Task: estimate the SevenNet-0 (machine-learned potential) result for W3Rh in Pm-3n.
Answer: polycrystalline shear modulus in the Voigt-Reuss-Hill approximation 82.80 GPa, Hill Young's modulus E_H 229.8 GPa, elastic stiffness constant C11 580.8 GPa, elastic stiffness constant C12 222.5 GPa, elastic stiffness constant C44 46.49 GPa and VRH Poisson's ratio 0.388